First-principles data

Q: What does r²SCAN give for NaReN2 in R3m (temperature: 300)?
A: The r2SCAN BTE mean free path Λ50 at 50% thermal conductivity accumulation at 300 K is 110.2 nm.